First-principles data

## NbW₃Ni₄Ge₄ (No. 6)
WC results
remark: doubtful: it includes the strain energy of another functional's geometry
energy of mixing from NbNiGe and WNiGe in the Pnma structure: -9.271 meV/atom